First-principles data

lithium antimonate (LiSbO₃) [Pnna] (element: Li, temperature: 800, vacancies: 2) was studied in PET-MAD, by classical dynamics, where its log₁₀ σ_Li (ionic, 800 K, 2% of Li sites vacant, universal-potential MD, value or upper limit) equals -1.59 S/cm and its Arrhenius barrier E_act for Li diffusion at a vacancy fraction of 2% on Li sites, by MD with a universal ML force field equals 0.31 eV.